First-principles data

Formula & Symmetry & Theory & Remark & Imaginary part of the refractive index at 589 nm \\
\hline
HgRb2F6 & Fm-3m & GGA-PBEsol & doubtful: two programs disagree under PBEsol & 0.361 \\